Computed values

Within BEEF-vdW, NiGa2S4 (space group C2/m) is found to have a unit-cell volume (Z = 2) of 290.3 Å³.
Within r²SCAN, orthorhombic Pd2Co3La (space group Cmmm, No. 65) is found to have a unit cell volume of 195.7 Å³, a number of formula units Z of 2 and a volume per atom of 16.31 Å³.